Calculated properties

PBEsol on HSE06 bands+SOC predicts that AlSb (F-43m) (+3.6% shear strain between [001] and [110]) has a spherically averaged electron mobility μ$_n$ (300 K) of 236.6 cm²/(V s) and an isotropically averaged hole mobility (T = 300 K) of 1012 cm²/(V s). In the lab, unstrained AlSb (ZnS type, F-43m) shows an electron mobility of 200 cm²/(V s). In the lab, unstrained AlSb (zincblende, F-43m) shows a hole mobility of 400 cm²/(V s) (300 K).